DFT results

DFT-r2SCAN run on Sc6Pt5Sn (space group P2/m) finished: interband ε2 (3 eV) = 6.8, interband ε2 (5 eV) = 15
DFT-r2SCAN run on cubic Y6Mg23Si (space group Fm-3m) finished: interband ε2 (3 eV) = 7.6, interband ε2 (5 eV) = 2.7
DFT-r2SCAN run on rhombohedral La3Ni7Cu2 (space group R-3m) finished: interband ε2 (3 eV) = 16, interband ε2 (5 eV) = 7.4
DFT-r2SCAN run on cubic Ti3PtN (space group Pm-3m) finished: interband ε2 (3 eV) = 15, interband ε2 (5 eV) = 9.8
r2SCAN+rVV10 run on PaSe5 (space group Cmcm) finished: interband ε2 (0.5 eV) = 1.7, interband ε2 (0.75 eV) = 4.8, interband ε2 (1 eV) = 6.0, interband ε2 (1.25 eV) = 7.8, interband ε2 (1.5 eV) = 5.2, interband ε2 (2 eV) = 5.1
DFT-r2SCAN run on orthorhombic Cu11As3 (space group Amm2) finished: interband ε2 (3 eV) = 14, interband ε2 (5 eV) = 7.4
DFT-r2SCAN run on NiGe2 (space group Fm-3m) finished: interband ε2 (3 eV) = 14, interband ε2 (5 eV) = 15
DFT-r2SCAN run on hexagonal ScZn4Ga (space group P6/mmm) finished: interband ε2 (3 eV) = 15, interband ε2 (5 eV) = 7.7
DFT-r2SCAN run on tetragonal MgPd4Cu3 (space group P4/mmm) finished: interband ε2 (3 eV) = 9.4, interband ε2 (5 eV) = 6.0
DFT-r2SCAN run on As3P (space group Cmcm) finished: interband ε2 (0.5 eV) = 61, interband ε2 (0.75 eV) = 44, interband ε2 (1 eV) = 34, interband ε2 (1.25 eV) = 29, interband ε2 (1.5 eV) = 26, interband ε2 (2 eV) = 22
DFT-r2SCAN run on LaAu4As (space group F-43m) finished: interband ε2 (0.5 eV) = 25, interband ε2 (0.75 eV) = 30, interband ε2 (1 eV) = 28, interband ε2 (1.25 eV) = 26, interband ε2 (1.5 eV) = 46, interband ε2 (2 eV) = 24
DFT-r2SCAN run on cubic RuIrZnSn (space group F-43m) finished: interband ε2 (0.5 eV) = 21, interband ε2 (0.75 eV) = 10, interband ε2 (1 eV) = 6.7, interband ε2 (1.25 eV) = 6.2, interband ε2 (1.5 eV) = 8.8, interband ε2 (2 eV) = 15
DFT-r2SCAN run on trigonal AgAu2 (space group P-3m1) finished: interband ε2 (0.5 eV) = 43, interband ε2 (0.75 eV) = 34, interband ε2 (1 eV) = 15, interband ε2 (1.25 eV) = 6.0, interband ε2 (1.5 eV) = 3.3, interband ε2 (2 eV) = 2.4
DFT-r2SCAN run on rhombohedral Mg3Sn4 (space group R-3m) finished: interband ε2 (0.5 eV) = 74, interband ε2 (0.75 eV) = 25, interband ε2 (1 eV) = 15, interband ε2 (1.25 eV) = 7.9, interband ε2 (1.5 eV) = 4.8, interband ε2 (2 eV) = 3.8
DFT-r2SCAN run on CaMg3In2 (space group C2/m) finished: interband ε2 (3 eV) = 10, interband ε2 (5 eV) = 2.5
DFT-r2SCAN run on YIrBN (space group P4/nmm) finished: interband ε2 (0.5 eV) = 8.6, interband ε2 (0.75 eV) = 16, interband ε2 (1 eV) = 34, interband ε2 (1.25 eV) = 21, interband ε2 (1.5 eV) = 12, interband ε2 (2 eV) = 8.7
DFT-r2SCAN run on tetragonal Pd2Au (space group I4/mmm) finished: interband ε2 (3 eV) = 10, interband ε2 (5 eV) = 5.0
r2SCAN+rVV10 run on BaAu2InSe4 (space group I222) finished: interband ε2 (3 eV) = 8.1, interband ε2 (5 eV) = 6.2
DFT-r2SCAN run on La3Au2In3 (space group P-62m) finished: interband ε2 (0.5 eV) = 67, interband ε2 (0.75 eV) = 51, interband ε2 (1 eV) = 46, interband ε2 (1.25 eV) = 33, interband ε2 (1.5 eV) = 27, interband ε2 (2 eV) = 17
DFT-r2SCAN run on orthorhombic PdCuZn2 (space group Pmmn) finished: interband ε2 (0.5 eV) = 22, interband ε2 (0.75 eV) = 18, interband ε2 (1 eV) = 27, interband ε2 (1.25 eV) = 11, interband ε2 (1.5 eV) = 7.1, interband ε2 (2 eV) = 6.0
DFT-r2SCAN run on tetragonal MgNiIr4Ga2 (space group P4/mmm) finished: interband ε2 (0.5 eV) = 19, interband ε2 (0.75 eV) = 22, interband ε2 (1 eV) = 28, interband ε2 (1.25 eV) = 33, interband ε2 (1.5 eV) = 26, interband ε2 (2 eV) = 23
DFT-r2SCAN run on tetragonal LaZn2Ga2 (space group I4/mmm) finished: interband ε2 (0.5 eV) = 37, interband ε2 (0.75 eV) = 32, interband ε2 (1 eV) = 27, interband ε2 (1.25 eV) = 25, interband ε2 (1.5 eV) = 23, interband ε2 (2 eV) = 25
DFT-r2SCAN run on orthorhombic Sc7Au2Te2 (space group Imm2) finished: interband ε2 (0.5 eV) = 37, interband ε2 (0.75 eV) = 29, interband ε2 (1 eV) = 25, interband ε2 (1.25 eV) = 20, interband ε2 (1.5 eV) = 19, interband ε2 (2 eV) = 13
DFT-r2SCAN run on monoclinic MgAg6Ga2 (space group C2/m) finished: interband ε2 (3 eV) = 7.9, interband ε2 (5 eV) = 3.3